First-principles data

orthorhombic intermetallic LaNiIn₄ [Cmcm]; DFT (PBE); unit cell volume (Z = 4): 565.7 Å³
pyrite-type MgTe2 [Pa-3]; r2SCAN+rVV10; unit cell volume: 349.9 Å³; number of formula units Z: 4
tetragonal Nb₂Ti₂GeSi [P4mm]; DFT (r2SCAN); unit cell volume: 96.15 Å³; number of formula units Z: 1
monoclinic Cu₄SnSiS₆ [Cm]; hybrid DFT (HSE06); unit cell volume (24 atoms): 458.3 Å³
Ti5Re4Al [R-3m]; DFT (r2SCAN); unit cell volume (hexagonal axes): 453.3 Å³; number of atoms in the cell: 30
tetragonal lithium cadmium indium selenide (LiCd₂InSe₄) [I-42m]; PET-OMat-S (machine-learned potential); unit cell volume: 455.6 Å³; number of formula units Z: 2
Sn3NO4F3 [R3]; DFT (PBEsol); unit cell volume (hexagonal axes): 572.4 Å³; number of atoms in the cell: 33
monoclinic nickel chromium telluride (NiCrTe₄) [C2/m]; r2SCAN+rVV10; unit cell volume: 297.5 Å³; number of formula units Z: 2; volume per atom: 24.79 Å³
PtAs2 [Pa-3]; DFT (r2SCAN); unit cell volume (12 atoms): 217.0 Å³
B2 ScCu [Pm-3m]; PET-OMat (a learned potential that was trained on PBE), at its own relaxed structure and not DFT's; unit cell volume (Z = 1): 34.34 Å³; volume per atom: 17.17 Å³
cubic Hg₄PoTe₃ [Pm-3m]; OFR2; unit cell volume: 223.6 Å³; number of formula units Z: 1
orthorhombic yttrium manganese carbide (YMnC₂) [Amm2]; DFT (PBEsol); unit cell volume: 96.64 Å³; number of atoms in the cell: 8; volume per atom: 12.08 Å³
tetragonal rubidium [I4/mmm]; MACE-MPA-0 (machine-learned potential) (remark: doubtful); unit cell volume: 176.8 Å³; number of atoms in the cell: 2
rhombohedral sodium metaphosphate [R-3c]; DFT (PBE); unit cell volume (hexagonal axes): 247.6 Å³; number of formula units Z: 6
orthorhombic magnesium cobalt oxide (MgCoO₂) [Ama2]; rigid-ion Morse (force field); unit cell volume: 401.9 Å³; number of atoms in the cell: 32
cubic magnesium telluride [Fm-3m]; optB88-vdW; unit cell volume (8 atoms): 217.7 Å³; volume per atom: 27.21 Å³
Zr6AgIn [Pm-3]; DFT (PBEsol); unit cell volume: 168.1 Å³; number of atoms in the cell: 8
YFe4P2 [P42/mnm]; DFT (r2SCAN); unit cell volume: 194.0 Å³; number of atoms in the cell: 14
monoclinic hafnium titanium sulfide (Hf₂TiS₆) [C2/m]; MACE-MPA-0+D3(BJ) (machine-learned potential); unit cell volume: 371.9 Å³; number of formula units Z: 2; volume per atom: 20.66 Å³
cubic intermetallic Zr₃Tl [Pm-3n]; DFT (r2SCAN); unit cell volume (Z = 2): 180.2 Å³
trigonal Cd₂Be₂SSe₃ [P3m1]; WC; unit cell volume: 171.5 Å³; number of atoms in the cell: 8
cubic intermetallic Ce₃Pd₃Bi₄ [I-43d]; AM05; unit cell volume (Z = 4): 968.8 Å³; volume per atom: 24.22 Å³
tetragonal lanthanum beryllium silicide (LaBeSi) [I4₁md]; DFT (r2SCAN); unit cell volume: 244.9 Å³; number of atoms in the cell: 12
ScGe [Cmcm]; PET-OMat-S (machine-learned potential); unit cell volume: 154.8 Å³; number of formula units Z: 4
fcc Ir [Fm-3m]; DFT (r2SCAN); unit cell volume (4 atoms): 57.22 Å³; volume per atom: 14.31 Å³
tetragonal ordered InSb₀.₅As₀.₅ [P-4m2]; PW91; unit cell volume (4 atoms): 130.3 Å³; volume per atom: 32.57 Å³
orthorhombic NbMoCN [Pmn2₁]; SevenNet-l3i5 (machine-learned potential); unit cell volume: 86.04 Å³; number of formula units Z: 2; volume per atom: 10.76 Å³
orthorhombic indium oxybromide [Pmmn]; PET-OMAD-S+D3(BJ) (machine-learned potential); unit cell volume: 122.1 Å³; number of atoms in the cell: 6
anatase hafnium oxide; r2SCAN0; unit cell volume: 163.5 Å³; number of formula units Z: 4
rhombohedral lithium azide [R-3m]; r2SCAN+D4; unit cell volume (hexagonal axes, Z = 3): 128.0 Å³
SnC [P3m1]; r2SCAN+D3(BJ); unit cell volume: 445.6 Å³; number of atoms in the cell: 28
monoclinic scandium gallium aluminum arsenide (Sc₃Ga₄AlAs₈) [Pm]; DFT-LDA; unit cell volume (16 atoms): 386.7 Å³